Simulation summary

crystal  space group  system  lab value  method  remark  result
Sr2Ca3LaTe6  C2/m, no. 12  -  -  r²SCAN+rVV10  -  elastic modulus c11 96.6 GPa; elastic modulus c12 14.1 GPa; elastic modulus c13 16.4 GPa; elastic modulus c22 75.4 GPa; elastic modulus c23 39.5 GPa; elastic modulus c33 72.3 GPa
AlH4  P-31m, no. 162  -  -  r²SCAN+rVV10 shifted to the HSE06 gap  -  refractive index for 589 nm light polarised normal to the c axis 1.69; RI at 589 nm (along c) 1.54
AgPuF6  P-31c  -  -  DFT (r2SCAN)  -  magnetic polarization J 0.24 T
NiSc2SnO6  R3  -  -  r²SCAN+U  -  computed band-gap energy 3.87 eV
PuMnAl2  Cmcm, no. 63  -  -  r²SCAN, at 300 K with vibrations  -  V(300 K) from r2SCAN with phonon contributions 18.25 Å^3/atom
MgZnSi2As4  Pc, no. 7  -  -  DFT (r2SCAN)  -  min. optical phonon freq. at Γ (imag. as negative) 62.68 cm-1
Mo2CoNi  I4/mmm, no. 139  neutral Mo antisite on the Co site, 32-atom cell, from the pure elements  -  DFT (r2SCAN)  -  ΔE_f 0.67 eV
MgHfCu4  F-43m, no. 216  -  -  DFT (r2SCAN)  -  bulk elastic modulus 133 GPa
Ca2Cd5(101)  Ibam, no. 72  -  -  DFT (r2SCAN)  -  specific surface energy 0.64 J m⁻²
Mn2SiSe4  Pnma, no. 62  -  -  DFT (r2SCAN)  -  electron occupation of the 3d subshell per manganese atom 5.3; occupied Mn 3d band centre relative to the VBM -3.28 eV; electron occupation of the 3p subshell per silicon atom 2.3; electron occupation of the 4p subshell per selenium atom 4.8; occupied Se 4p band centre relative to the VBM -3.32 eV
tetragonal MgF2(100)/trigonal SiO2(01-11)  -  -  -  r²SCAN+rVV10 with HSE06 band edges  -  valence band offset E_v(MgF2) − E_v(SiO2) -1.93 eV; conduction band offset E_c(MgF2) − E_c(SiO2) -0.16 eV
chalcopyrite ZnSnAs2  -  Ge dopant on an As site, 1 in 16  undoped ZnSnAs2 (I-42d): band gap 0.7 eV  hybrid DFT (HSE06)  -  computed width of the largest electronic gap close to E_F 0.453 eV; computed E_gap (HOMO-LUMO) 0.000 eV
NiIrP  F-43m, no. 216  -  -  DFT (r2SCAN)  -  shear modulus μ 68.6 GPa; modulus of elasticity in tension 189 GPa; Poisson's coefficient ν 0.37; density 12 g cm⁻³; inverse volume compressibility 251 GPa; universal anisotropy index (5G_V/G_R + K_V/K_R − 6) 0.00
AgBiO2  P21/m, no. 11  -  -  r²SCAN + SOC  -  conductivity-to-relaxation-time ratio (undoped, most conductive direction, 900 K) 0.0014 ×10¹⁸ per Ω m s; second-largest eigenvalue of the σ/τ tensor at zero doping and 900 K 0.0013 ×10¹⁸ per Ω m s; undoped σ/τ along the least conducting axis at 900 K 0.0010 ×10¹⁸ per Ω m s
Sc2Co2Si  Immm, no. 71  -  -  DFT (r2SCAN)  -  imaginary part of the interband dielectric function at 0.5 eV 37; imaginary part of the interband dielectric function at 0.75 eV 34; imaginary part of the interband dielectric function at 1 eV 32; imaginary part of the interband dielectric function at 1.25 eV 26; imaginary part of the interband dielectric function at 1.5 eV 23; imaginary part of the interband dielectric function at 2 eV 21
CaAg2SiSe4  I222  Al on Si's site, in the growth that favours it most  -  r²SCAN+rVV10 with HSE06 band edges  Its formation energy is below zero at every Fermi level, so either the crystal takes up this defect in bulk, or a competing phase that would limit it isn't listed  formation energy (E_F = E_g/2) -0.74 eV
Zr6PtSn2  P-62m, no. 189  -  -  DFT (r2SCAN)  -  shear modulus μ 56.1 GPa; modulus of elasticity in tension 146 GPa; Poisson's coefficient ν 0.30; density 8.16 g cm⁻³; inverse volume compressibility 119 GPa; universal anisotropy index (5G_V/G_R + K_V/K_R − 6) 0.66
CuGa2AsS2  I-4m2, no. 119  -  -  HSE06 + SOC  -  number density of carriers of each sign without doping at 600 K 3.1e+14 cm⁻³; number density of carriers of each sign without doping at 900 K 2.8e+16 cm⁻³
amorphous Ca0.9Ti0.1O1.1/4H-SiC insulator-semiconductor interface  -  -  -  dielectric-dependent PBE0  a learned potential made the glass  computed E_g,ins 5.140 eV
RbCsSc2Se4  P-6m2, no. 187  -  -  DFT (r2SCAN)  -  min. optical phonon freq. at Γ (imag. as negative) 41.11 cm-1; ε_∞ (isotropic average) 5.807; orientationally averaged refractive index in the long-wavelength limit 2.410; birefringence Δn (n_e − n_o) -0.322
non-crystalline 82.4SiO2-17.6Na2O (mol%)  -  -  -  r²SCAN with HSE06's shift  a learned potential made the glass  computed Tauc gap 6.004 eV; refractive index at a wavelength of 633 nm 1.482
C12H11FO4S  P-1, no. 2  -  -  hybrid DFT (HSE06)  -  computed band-gap energy 4.50 eV
Rb2ZrMo3O12  C2/c, no. 15  -  -  DFT (r2SCAN)  -  electron effective mass along [001] 0.95 m₀; b-axis electron effective mass 2.8 m₀
TaNiTe5  Cmcm, no. 63  -  -  r²SCAN+rVV10  -  shear modulus μ 19.1 GPa; modulus of elasticity in tension 49.0 GPa; Poisson's coefficient ν 0.28; density 7.80 g cm⁻³; inverse volume compressibility 30.8 GPa; universal anisotropy index (5G_V/G_R + K_V/K_R − 6) 6.4